According to r²SCAN, Tb₂CuS₂O₁₄Te₂ (space group P1̄, No. 2) has a heat capacity C_v at 50 K of 76 J/(mol K), a heat capacity C_v at 100 K of 178 J/(mol K), a heat capacity C_v at 200 K of 300 J/(mol K), a heat capacity C_v at 298 K of 372 J/(mol K), a heat capacity C_v at 600 K of 466 J/(mol K) and a heat capacity C_v at 1000 K of 500 J/(mol K).
According to r2SCAN+U, Ba2CoReO6 (space group Fm-3m) has a phonon entropy S_ph(50 K) of 20 J/(mol K), a phonon entropy S_ph(100 K) of 70 J/(mol K), a phonon entropy S_ph(200 K) of 167 J/(mol K), a phonon entropy S_ph(298 K) of 244 J/(mol K), a phonon entropy S_ph(600 K) of 401 J/(mol K) and a phonon entropy S_ph(1000 K) of 524 J/(mol K).
At the PBEsol+DMFT level, the (100) surface of TiPt8 (space group I4/mmm) (4.1 Å film) shows an electronic specific-heat coefficient γ of 44.442 mJ/(mol K²).
At the r²SCAN level, Au₂AgMn (space group I4̄m2, No. 119) shows an energy above the convex hull of 48 meV/atom, an E_coh of 3.42 eV atom⁻¹, a DOS at E_F of 0.31 per eV per atom, a Sommerfeld constant without mass enhancement of 2.92 mJ/(mol K²), a mass density of 13.66 g/cm3 and a formation energy with SOC of -0.191 eV atom⁻¹.
According to GGA-PBEsol, SnZr₂GeO₈ (space group Cmmm, No. 65) has a lowest optical-branch frequency at the BZ center (negative for an imaginary mode) of 89.92 cm⁻¹, an ε_∞ (isotropic average) of 4.833, an orientation-averaged linear thermal expansion coefficient α_L(300 K) of 3.686 ppm/°C, a Gruneisen gamma at 300 K of 0.844, a Cp (300 K) of 228.4 J/(mol K) and a S_298.15 of 212.9 J/(mol K).
At the PBEsol+DMFT level, a (101̄1)-oriented film of SnV (film thickness ~8 Å) shows an electronic specific-heat coefficient γ of 5.792 mJ/(mol K²).
According to r²SCAN, calcium ferrite-type magnesium aluminium oxide (MgAl2O4) (space group Pnma, No. 62) has a phonon entropy S_ph(50 K) of 1.4 J/(mol K), a phonon entropy S_ph(100 K) of 9.8 J/(mol K), a phonon entropy S_ph(200 K) of 45.5 J/(mol K), a phonon entropy S_ph(298 K) of 85.4 J/(mol K), a phonon entropy S_ph(600 K) of 182.7 J/(mol K) and a phonon entropy S_ph(1000 K) of 266.0 J/(mol K). In experiments on MgAl2O4 (normal spinel), the standard entropy is 19.26 cal/(mol K) (298 K).
According to r²SCAN, SnRh₅Ca₂B₂ (space group P4/mbm, No. 127) has an energy above the convex hull of 0.0 meV/atom, an E_coh of 5.38 eV atom⁻¹, a DOS at E_F of 0.24 per eV per atom, a Sommerfeld constant without mass enhancement of 5.7 mJ/(mol K²), a mass density of 8.40 g/cm3 and a formation energy with SOC of -0.674 eV atom⁻¹.
According to r2SCAN+rVV10, NbN₂F₅ (space group Imm2, No. 44) has a phonon entropy S_ph(50 K) of 40.0 J/(mol K), a phonon entropy S_ph(100 K) of 96.8 J/(mol K), a phonon entropy S_ph(200 K) of 183.2 J/(mol K), a phonon entropy S_ph(298 K) of 244.0 J/(mol K), a phonon entropy S_ph(600 K) of 364.8 J/(mol K) and a phonon entropy S_ph(1000 K) of 460.0 J/(mol K).
According to PBEsol+DMFT, TaTiSi (space group P4/nmm, No. 129) has an electronic specific-heat coefficient γ of 4.491 mJ/(mol K²).
According to PBEsol+DMFT at 600 K with a fixed double counting, InNi₂Ti₂ (space group P4/mbm, No. 127) (double counting: fixed, bands: pbesol, kelvin: 600) has a magnetic-ion contribution to the states at the poorer edge of the DMFT gap (0 if there is no gap or a wide band sets it) of 0.00 % and an electronic heat capacity coefficient by DMFT of 8.5 mJ/(mol K²).
According to PBEsol+DMFT, vanadium(II) oxide (VO) (space group P6₃mc, No. 186) has an electronic specific-heat coefficient γ of 10.748 mJ/(mol K²).
According to PBEsol+DMFT, MoWGeSi₃ (space group P4/mmm, No. 123) has an electronic specific-heat coefficient γ of 0.984 mJ/(mol K²).
According to r²SCAN, VCrB (space group Pnma) has an energy above the convex hull of 117 meV/atom, an E_coh of 5.28 eV atom⁻¹, a DOS at E_F of 0.42 per eV per atom, a Sommerfeld constant without mass enhancement of 2.97 mJ/(mol K²) and a mass density of 6.39 g/cm3.
According to r²SCAN, TaTiCe₂N₅ (space group Cmc2₁, No. 36) has an energy above the convex hull of 47 meV/atom, an E_coh of 6.58 eV atom⁻¹, a DOS at E_F of 0.50 per eV per atom, a Sommerfeld constant without mass enhancement of 10.53 mJ/(mol K²), a mass density of 8.29 g/cm3 and a formation energy with SOC of -1.635 eV atom⁻¹.
According to PBEsol+DMFT, Co₂La₂GeSi (space group P4mm, No. 99) has an electronic specific-heat coefficient γ of 30.084 mJ/(mol K²).
At the PBEsol+DMFT level, the (001) surface of Ta2NbO6 (space group P42/mnm) (13.0 Å film) shows an electronic specific-heat coefficient γ of 14.481 mJ/(mol K²).
According to r²SCAN, GaPd₄Y₂Si₃ (space group P4̄m2, No. 115) has an energy above the convex hull of 21 meV/atom, an E_coh of 5.07 eV atom⁻¹, a DOS at E_F of 0.47 per eV per atom, a Sommerfeld constant without mass enhancement of 11.0 mJ/(mol K²) and a mass density of 7.25 g/cm3.
According to r2SCAN, harmonic, at constant volume, MgNi3Rh3P4 (space group P-6m2) has a molar heat capacity at constant volume at 298 K (harmonic, r²SCAN) of 245 J/(mol K).
According to r²SCAN, Al₃Zn₄AuBa₂ (space group P4̄m2, No. 115) has an energy above the convex hull of 96 meV/atom, an E_coh of 2.71 eV atom⁻¹, a DOS at E_F of 0.42 per eV per atom, a Sommerfeld constant without mass enhancement of 9.9 mJ/(mol K²), a mass density of 5.99 g/cm3 and a formation energy with SOC of -0.299 eV atom⁻¹.
At the r²SCAN level, La9B3C6I5 (space group Pmmn) shows an energy above the convex hull of 0.0 meV/atom, an E_coh of 5.56 eV atom⁻¹, a DOS at E_F of 0.43 per eV per atom, a Sommerfeld constant without mass enhancement of 23.5 mJ/(mol K²), a mass density of 5.90 g/cm3 and a formation energy with SOC of -0.953 eV atom⁻¹.
At the r²SCAN level, RuCuTeO₆ (space group C2/c, No. 15) shows a heat capacity C_v at 50 K of 26.1 J/(mol K), a heat capacity C_v at 100 K of 66.6 J/(mol K), a heat capacity C_v at 200 K of 133.2 J/(mol K), a heat capacity C_v at 298 K of 170.1 J/(mol K), a heat capacity C_v at 600 K of 207.9 J/(mol K) and a heat capacity C_v at 1000 K of 218.7 J/(mol K).
According to r2SCAN+rVV10, germanium(II) selenide (GeSe) (space group R3̄m, No. 166) has a phonon entropy S_ph(50 K) of 10.2 J/(mol K), a phonon entropy S_ph(100 K) of 29.0 J/(mol K), a phonon entropy S_ph(200 K) of 57.8 J/(mol K), a phonon entropy S_ph(298 K) of 76.4 J/(mol K), a phonon entropy S_ph(600 K) of 110.4 J/(mol K) and a phonon entropy S_ph(1000 K) of 135.8 J/(mol K). Measurements on GeSe (Pnma) find a standard entropy of 78.2 J/(mol K) (298 K).
According to PBEsol+DMFT, TaNbPb₂O₆ (space group P4/mmm, No. 123) has an electronic specific-heat coefficient γ of 12.92 mJ/(mol K²).